First-principles data

r²SCAN+rVV10 gives MnPS3 (R-3) a field gradient Vzz (S) of 17.6 ×10²¹ V/m², a field gradient's asymmetry (S) of 0.08, a quadrupole coupling size (S) of 29.5 MHz and a highest NQR line (S) of 14.8 MHz.
DFT-r2SCAN gives HfGe (No. 225) a states at the Fermi level of 0.21 per eV per atom.
r²SCAN+rVV10 with HSE06 band edges predicts that trigonal BaMg2Bi2(0001)/rhombohedral In6WO12(0001) has a valence offset (film less substrate) of 3.69 eV and a conduction offset (film less substrate) of 0.54 eV.
SG4 gives the ZrPtIn (110) surface (No. 216) (t_film = 9.0 Å) a density of states within about 0.2 eV of the Fermi level of 1.144 states/eV per atom.
DFT-r2SCAN gives Fe2Ni5Pt2 (No. 12) a sizes of spin moments (with spin-orbit coupling, Fe) of 3.12 μB, a sizes of spin moments (with spin-orbit coupling, Ni) of 0.82 μB, a sizes of spin moments (with spin-orbit coupling, Pt) of 0.30 μB and a net spin moment (with spin-orbit coupling) of 10.35 μB per formula unit.
r²SCAN+rVV10 predicts that C11H11IN4O (No. 2) has an electrons per atom (filled shells, C 2p) of 2.6, a band centre from the valence band top (filled shells, C 2p) of -5.90 eV, an electrons per atom (filled shells, H 1s) of 0.6, a band centre from the valence band top (filled shells, H 1s) of -6.68 eV, an electrons per atom (filled shells, O 2p) of 4.6 and a band centre from the valence band top (filled shells, O 2p) of -4.39 eV.
r²SCAN+rVV10 gives Cs2Mn3S4 (C222) an electron mass (along a) of 1.6 m_e, an electron mass (along c) of 1.9 m_e and an electron mass (along b) of 2.0 m_e.
DFT-PBEsol predicts that ScPd2Au (No. 123) has an elastic Debye temperature of 330.6 K.
DFT-r2SCAN predicts that Ba3HfRu2O9 (No. 194) has a mean Bader basin volume (Ba) of 21.8 Å³, a mean Bader basin volume (Hf) of 9.7 Å³, a mean Bader basin volume (Ru) of 10.3 Å³ and a mean Bader basin volume (O) of 12.4 Å³.
r²SCAN shifted to the HSE06 gap gives Li2PuF8 (No. 12) a refractive index at long wavelengths of 1.75, an electronic permittivity of 3.06, a refractive index at 589 nm of 1.81, a birefringence at long wavelengths of 0.060, a birefringence at 589 nm of 0.064 and an onset of direct absorption at 1 per μm of 2.99 eV.
DFT-r2SCAN gives double perovskite NaGdMgWO6 a calculated non-polar reference's band gap of 3.65 eV.
DFT-r2SCAN gives FeRu2RhAl5 (Cmcm) a net magnetic moment of 0.00 μB per atom.
DFT-r2SCAN gives the LiGa2Al (221) surface (No. 123) a work function of 4.01 eV.
DFT-r2SCAN predicts that CaPt3Ge (No. 99) has a plasma frequency of 4.48 eV, a rms Fermi velocity of 7.73 ×10⁵ m/s, a resistivity times mean free path of 19.8 ×10⁻¹⁶ Ω m², a lowest plasma frequency of 4.12 eV, a highest plasma frequency of 5.13 eV and a resistivity times mean free path along best axis of 15.1 ×10⁻¹⁶ Ω m².
r²SCAN+rVV10 gives La3GeN (No. 127) a net magnetic moment of 0.18 μB per atom.
r²SCAN + spin-orbit coupling gives p-type carriers in AlGeSe (No. 166) (remark: The undoped crystal's own electrons and holes change the coefficient by 10 μV/K or more up to 10¹⁸ per cm³ at 900 K, and the second set's often at heavier doping and lower temperature too. Those values hang on the gap, and on giving electrons and holes the same relaxation time. r2SCAN usually makes a gap too narrow. HSE06 gives these bands a gap of 1.27 eV) a Seebeck coefficient at 600 K (doping 1e+18 per cm³) of 493 μV/K, a Seebeck coefficient at 600 K (doping 1e+19 per cm³) of 298 μV/K, a Seebeck coefficient at 600 K (doping 1e+20 per cm³) of 137 μV/K and a Seebeck coefficient at 600 K (doping 1e+21 per cm³) of 37 μV/K.
r²SCAN + spin-orbit coupling predicts that p-type carriers in Cd3BeS4 (No. 121) has a Seebeck coefficient at 900 K (doping 1e+18 per cm³) of 767 μV/K, a Seebeck coefficient at 900 K (doping 1e+19 per cm³) of 569 μV/K, a Seebeck coefficient at 900 K (doping 1e+20 per cm³) of 373 μV/K and a Seebeck coefficient at 900 K (doping 1e+21 per cm³) of 190 μV/K.
DFT-r2SCAN predicts that Nd2TiO5 (No. 62) has a rms displacement at 298 K (Nd, a) of 0.070 Å, a rms displacement at 298 K (Nd, b) of 0.061 Å, a rms displacement at 298 K (Nd, c) of 0.070 Å, a rms displacement at 298 K (Ti, a) of 0.062 Å, a rms displacement at 298 K (Ti, b) of 0.068 Å and a rms displacement at 298 K (Ti, c) of 0.063 Å.
r²SCAN with HSE06 band edges gives a Ni5Ga3 contact to InAlP2(001) (remark: this method failed its lab check) an electron barrier of 1.21 eV and a hole barrier of 1.02 eV.
DFT-PBEsol gives Hf2GeC (P4/mmm) a transverse speed of sound in a polycrystal of 2.982 km/s and an elastic Debye temperature of 392.4 K.
DFT-r2SCAN gives the (111) facet of erbium monophosphide (ErP) (No. 225) (terminated by a half layer of Er over P) a work function of 1.91 eV.
DFT-HSE06 gives PbC2O4·2H2O (No. 62) a calculated band gap of 4.32 eV.
r²SCAN shifted to the HSE06 gap gives BaMg2OsH8 (P42/mmc) a refractive index at long wavelengths of 2.04, an electronic permittivity of 4.16, a refractive index at 589 nm of 2.09, a birefringence at long wavelengths of 0.047, a birefringence at 589 nm of 0.058 and a Abbe number of 26.
DFT-r2SCAN gives Sr3Pd2Cu (No. 62) a volume of 27.8 Å³ per atom.
DFT-r2SCAN gives Ca10Pt7Ge3 (P63/mcm) a field gradient Vzz (Ge) of -4.92 ×10²¹ V/m², a quadrupole coupling size (Ge) of 23.3 MHz and a highest NQR line (Ge) of 3.87 MHz.
r²SCANh predicts that Mg2ZrO4 (P4122) has a static dielectric constant of 11.4.
r²SCAN+rVV10 predicts that SnSb3 (No. 25) has a permittivity at 633 nm (ε1) of -28 and a permittivity at 633 nm (ε2) of 32.
DFT-HSE06 gives Si on Ga's site next to Sn on Ga's site in beta-Ga2O3 (C2/m) a net spin moment (charge +2) of 0 μB.
r²SCAN+rVV10 with HSE06 band edges predicts that hexagonal ZnO(10-10)/cubic BeS(110) has a valence offset (film less substrate) of -0.425 eV and a conduction offset (film less substrate) of -1.98 eV.
DFT-r2SCAN predicts that LaPt4Cu (No. 187) has a resistivity times mean free path along worst axis of 20.0 ×10⁻¹⁶ Ω m².
DFT-HSE06 gives Cs3Zr2I9 (No. 194) a calculated least direct gap of 1.35 eV, a calculated band gap with spin-orbit coupling of 1.12 eV and a calculated least direct gap with spin-orbit coupling of 1.33 eV.
r²SCAN+rVV10 predicts that HfSBr (No. 59) has a bulk modulus of 39 GPa.